First-principles data

Crystal	Symmetry	System	Theory	Result
orthorhombic vanadium pentoxide (V₂O₅)	No. 62	(011) facet, terminated by O over V	r²SCAN+rVV10	displacement of surface oxygen atoms away from the middle of the slab -0.06 Å
monoclinic Li₃Al₂CrO₆	No. 12	-	r²SCAN+U	average volume per atom 8.3 Å³/atom